Calculated properties

Ti₂HfCN₂ (Imm2, orthorhombic) by PET-MAD-S 1.6 (machine-learned potential) → unit cell volume (12 atoms) 126.6 Å³
lanthanum platinum germanide LaPt₂Ge (Cmcm, orthorhombic) by PET-OMat-S (machine-learned potential) → unit cell volume (16 atoms) 334.4 Å³
Ba3Fe3Se7 (P63mc) by r²SCAN+rVV10 → unit cell volume (Z = 2) 749.3 Å³
N₄H₉I₃ (R3m, rhombohedral) by r²SCAN+D4 → unit cell volume (hexagonal axes, 48 atoms) 764.2 Å³, volume per atom 15.92 Å³
AgPS4 (P-1) by r²SCAN+rVV10 → unit cell volume 306.2 Å³, number of atoms in the cell 12, volume per atom 25.52 Å³
titanium vanadium nitride Ti₂V₂N (P4/mmm, tetragonal) by HISS → unit cell volume (Z = 1) 64.18 Å³
Hf3CoPd2Ge3 (Amm2) by r²SCAN → unit cell volume (18 atoms) 291.4 Å³, volume per atom 16.19 Å³
Cu₃GeTa₃O₁₁ (R3̄c, rhombohedral) by r²SCAN+U → unit cell volume (hexagonal axes) 1202 Å³, number of atoms in the cell 108
HfZrIr2Co2In2 (P-4m2) by r²SCAN → unit cell volume 131.4 Å³, number of formula units Z 1, volume per atom 16.43 Å³
Sc-Ag compound ScAg₂ (I4/mmm, tetragonal) by PET-OMATPES (a learned potential that was trained on r²SCAN), at its own relaxed structure and not DFT's → unit cell volume 111.8 Å³, number of atoms in the cell 6
barium cadmium sulfide BaCdS₂ (Pnma, orthorhombic) by r²SCAN → unit cell volume 437.1 Å³, number of formula units Z 4
W-Pb compound WPb₂ (P6₂22, hexagonal) by PET-MAD-S 1.6 (machine-learned potential) → unit cell volume 199.5 Å³, number of formula units Z 3
Sn4Se3Te (R-3m) by PET-MAD-S 1.6 (machine-learned potential) → unit cell volume (hexagonal axes) 687.8 Å³, number of formula units Z 3
ZrGeO₄ (P4̄m2, tetragonal) by GGA-PBE → unit cell volume 66.17 Å³, number of atoms in the cell 6
SrN₃Cl (P2₁/m, monoclinic) by r²SCAN+D3(BJ) → unit cell volume 167.2 Å³, number of formula units Z 2
CuTa2Sb3 (P-4m2) by GGA-PBEsol → unit cell volume 115.4 Å³, number of atoms in the cell 6
Sc₄GaPS₂ (P2/m, monoclinic) by GGA-PBEsol → unit cell volume 144.6 Å³, number of atoms in the cell 8, volume per atom 18.08 Å³
lanthanum thorium iron antimonide LaTh₂FeSb₆ (C2, monoclinic) by r²SCAN → unit cell volume 1140 Å³, number of formula units Z 4, volume per atom 28.49 Å³
Sc-Al compound ScAl₂ (P6₃/mmc, hexagonal) by HSEsol+SOC → unit cell volume 212.8 Å³, number of atoms in the cell 12, volume per atom 17.74 Å³
In₆P₃BiSb₂ (P3m1, trigonal) by PET-MAD-S 1.6 (machine-learned potential) → unit cell volume 367.1 Å³, number of atoms in the cell 12
copper rhodium selenide CuRhSe₂ (P2₁/m, monoclinic) by r²SCAN → unit cell volume 166.3 Å³, number of formula units Z 2, volume per atom 20.79 Å³
barium tin titanium oxide Ba₂SnTiO₆ (P4mm, tetragonal) by GGA-PBE → unit cell volume 140.9 Å³, number of formula units Z 1
Pt-Cu compound PtCu₃ (Pmmm, orthorhombic) by DFT-LDA → unit cell volume 47.76 Å³, number of formula units Z 1
Y₄GeS₃ (Cmmm, orthorhombic) by r²SCAN → unit cell volume (Z = 2) 357.4 Å³, volume per atom 22.34 Å³
Cu-Ag-Ni compound Cu₅AgNi₂ (I4/mmm, tetragonal) by SevenNet-l3i5 (machine-learned potential) → unit cell volume 196.0 Å³, number of atoms in the cell 16
ZrTiSe₂S₂ (P2/m, monoclinic) by r²SCAN+D3(BJ) → unit cell volume 134.3 Å³, number of formula units Z 1
Sr2LuSbO6 (P21/c) by HSE → unit cell volume (20 atoms) 274.2 Å³, volume per atom 13.71 Å³
NiAs-type TiSe by revPBE → unit cell volume (4 atoms) 70.16 Å³
Pt-Cu-Sn compound PtCuSn₆ (R3̄, rhombohedral) by PET-OMAD-S (machine-learned potential) → unit cell volume (hexagonal axes, Z = 3) 562.3 Å³
lithium vanadium telluride LiVTe₂ (P6₃/mmc, hexagonal) by r²SCAN → unit cell volume 173.8 Å³, number of formula units Z 2
MoSi2-type Hf₂Cu by GGA-PBE → unit cell volume (Z = 2) 113.6 Å³
TiGeO₄ (I4̄m2, tetragonal) by mBEEF → unit cell volume (12 atoms) 131.5 Å³